When Cu50Mo50 metallic glass is calculated with r2SCAN (remark: a learned potential made the glass; the alloy has partly unmixed; some cells are partly ordered), the phonon contribution to the entropy at room temperature is 4.08 k_B per atom and the zero-point energy is 30.9 meV/atom.